Ba₈IrZn₂ in C2/m; r2SCAN+rVV10; energy above hull 67 meV/atom; cohesive energy 2.72 eV/atom; density 4.31 g/cm³; formation energy with spin-orbit coupling -0.092 eV/atom
RbZnInAs2 in C2/m; r2SCAN+rVV10; energy above hull 26 meV/atom; cohesive energy 2.72 eV/atom; density 4.83 g/cm³
LaGaSe₂ in Pmc2₁; r2SCAN+rVV10; energy above hull 37 meV/atom; cohesive energy 4.77 eV/atom; density 6.17 g/cm³
Rb₃AlF₆ in C2/m; r2SCAN meta-GGA; energy above hull 9 meV/atom; cohesive energy 4.52 eV/atom; density 3.81 g/cm³